| formula | space group | theory | result |
|---|---|---|---|
| Sn4Bi2Se7 | C2/m, No. 12 | r2SCAN+rVV10 | molar heat capacity at constant volume at 50 K 191 J/(mol K); molar heat capacity at constant volume at 100 K 277 J/(mol K); molar heat capacity at constant volume at 200 K 311 J/(mol K); molar heat capacity at constant volume at 298 K 318 J/(mol K); molar heat capacity at constant volume at 600 K 322 J/(mol K); molar heat capacity at constant volume at 1000 K 324 J/(mol K) |
| Ni4YSb2 | P42/mnm, No. 136 | DFT-r2SCAN | energy above the convex hull 87 meV per atom; cohesive energy E_c 4.39 eV per atom; DOS at the Fermi level 0.65 per eV per atom; bare linear specific-heat coefficient γ_b 10.71 mJ/(mol K²); mass density 8.37 g/cc; formation energy E_f calculated with spin–orbit coupling (SOC) -0.409 eV per atom |
| Mn2DyGe2 | I4/mmm, No. 139 | DFT-r2SCAN | energy above the convex hull 0.0 meV per atom; DOS at the Fermi level 0.50 per eV per atom; bare linear specific-heat coefficient γ_b 5.85 mJ/(mol K²); mass density 7.72 g/cc; total magnetization excluding 4f moments 0.00 μB per formula unit |
| TiScAgS4 | Imma, No. 74 | DFT-r2SCAN | phonon entropy at 50 K 22.4 J/(mol K); phonon entropy at 100 K 66.5 J/(mol K); phonon entropy at 200 K 149.1 J/(mol K); phonon entropy at 298 K 209.3 J/(mol K); phonon entropy at 600 K 325.5 J/(mol K); phonon entropy at 1000 K 413.0 J/(mol K) |